{"formula": "C8H8N2O2S4Zn", "sg": "P-1", "xc": "r²SCAN+rVV10", "hole effective mass along a direction 11° from [101] [m0]": 8.4, "hole effective mass along a direction 30° from [011] [m0]": 9.7, "hole effective mass along a direction 24° from [110] [m0]": 30}
{"formula": "Ni1 O9 P2 V1", "sg": "Pnma", "xc": "r²SCAN+U", "effective hole mass parallel to b [m0]": 2.5}
{"formula": "Ca2 Mo1 O6 Ta1", "sg": "C2/m", "xc": "r²SCAN+U", "valence-band hole effective mass at an angle of 12° to the reciprocal axis a* [m0]": 2.5, "effective hole mass parallel to b [m0]": 6.2, "m* of holes at 12° from the c-axis [m0]": 6.8}
{"formula": "Be2 H8 Mn1 Pu1", "sg": "P-31m", "xc": "r²SCAN", "effective mass of holes in the a–b plane [m0]": 2.5, "effective mass of holes in the c direction [m0]": 5.0}
{"formula": "Ca1 Cu1 F4", "sg": "Pnc2", "xc": "r²SCAN", "effective mass of holes in the c direction [m0]": 2.3, "effective hole mass parallel to b [m0]": 4.2}
{"formula": "Ba1 F4 O1 Ti1", "sg": "Pbcm", "xc": "r²SCAN", "effective mass of holes in the c direction [m0]": 1.1, "effective hole mass parallel to b [m0]": 7.6, "hole eff. mass (a direction) [m0]": 22}
{"formula": "TlPaI6", "sg": "C2/m", "xc": "r²SCAN+rVV10", "mh* along [101] [m0]": 0.57, "effective hole mass parallel to b [m0]": 1.9, "hole effective mass along a direction 3° from [10−1] [m0]": 2.1}
{"formula": "Cr1 Ge1 Se3", "sg": "R-3", "xc": "r²SCAN+rVV10", "effective mass of holes in the a–b plane [m0]": 2.0, "effective mass of holes in the c direction [m0]": 3.8}
{"formula": "As1 Ru1 Sb1", "sg": "P21/c", "xc": "r²SCAN", "hole eff. mass (2° from ab-plane normal) [m0]": 0.48, "effective hole mass parallel to b [m0]": 0.62, "m* of holes at 2° from the a-axis [m0]": 1.3}
{"formula": "Fe1 Na1 O6 Sr3", "sg": "R-3c", "xc": "r²SCAN+U", "effective mass of holes in the a–b plane [m0]": 3.9, "effective mass of holes in the c direction [m0]": 3.1}
{"formula": "C8H22Br2Si3", "sg": "C2/c", "xc": "r²SCAN+rVV10", "valence-band hole effective mass at an angle of 16° to the reciprocal axis a* [m0]": 2.7, "m* of holes at 16° from the c-axis [m0]": 41, "effective hole mass parallel to b [m0]": 46}
{"formula": "As2 K1 O8 Pa1", "sg": "P-3m1", "xc": "r²SCAN", "effective mass of holes in the a–b plane [m0]": 5.8, "effective mass of holes in the c direction [m0]": 5.3}
{"formula": "Mn1 Na2 Rh2 Se6", "sg": "C2/m", "xc": "r²SCAN", "m* of holes at 9° from the a-axis [m0]": 1.8, "effective hole mass parallel to b [m0]": 5.0, "hole eff. mass (9° from ab-plane normal) [m0]": 6.8}
{"formula": "PdAsO4·H2O", "sg": "C2/c", "xc": "r²SCAN", "hole effective mass along a direction 8° from [101] [m0]": 2.3, "effective hole mass parallel to b [m0]": 4.8, "hole effective mass along a direction 12° from [10−1] [m0]": 16}
{"formula": "Cl6 Na1 Sn1 Ti1", "sg": "C2/c", "xc": "r²SCAN+U+rVV10", "effective hole mass parallel to b [m0]": 7.5, "hole effective mass along a direction 27° from [10−1] [m0]": 13, "hole effective mass along a direction 4° from [101] [m0]": 32}
{"formula": "vanadyl molybdate", "sg": "Cm", "xc": "r²SCAN+U", "effective hole mass parallel to b [m0]": 1.5, "m* of holes at 3° from the c-axis [m0]": 5.6}
{"formula": "Ag2 Ge1 K2 S4", "sg": "Fddd", "xc": "r²SCAN", "effective mass of holes in the c direction [m0]": 0.52, "effective hole mass parallel to b [m0]": 1.8, "hole eff. mass (a direction) [m0]": 4.6}
{"formula": "Br8 Cs1 Fe2 Sn1", "sg": "P1", "xc": "r²SCAN+U+rVV10", "hole effective mass along a direction 8° from [110] [m0]": 17, "hole effective mass along a direction 8° from [1−10] [m0]": 44}
{"formula": "Ho1 P1 Se4", "sg": "P-1", "xc": "r²SCAN+rVV10", "effective mass of holes at 4° to the ac-plane normal [m0]": 0.85, "m* of holes at 5° from the c-axis [m0]": 1.8, "valence-band hole effective mass at an angle of 5° to the reciprocal axis a* [m0]": 4.2}
{"formula": "C19H18N2O", "sg": "Cc", "xc": "r²SCAN+rVV10", "effective hole mass parallel to b [m0]": 6.9, "effective mass of holes in the c direction [m0]": 8.4}
{"formula": "Ca1 F2 H1 K1", "sg": "P4/mmm", "xc": "r²SCAN", "effective mass of holes in the a–b plane [m0]": 5.3, "effective mass of holes in the c direction [m0]": 0.57}
{"formula": "As1 Sr1", "sg": "P-62m", "xc": "r²SCAN+rVV10", "effective mass of holes in the a–b plane [m0]": 0.81, "effective mass of holes in the c direction [m0]": 0.45}
{"formula": "O16 P4 Sb3 V1", "sg": "Pm", "xc": "r²SCAN+U", "effective hole mass parallel to b [m0]": 0.61, "valence-band hole effective mass at an angle of 4° to the reciprocal axis a* [m0]": 4.4, "m* of holes at 4° from the c-axis [m0]": 16}
{"formula": "Cl1 K3 O1 S3 W1", "sg": "Pca21", "xc": "r²SCAN+rVV10", "effective hole mass parallel to b [m0]": 2.1, "effective mass of holes in the c direction [m0]": 5.1, "hole eff. mass (a direction) [m0]": 5.9}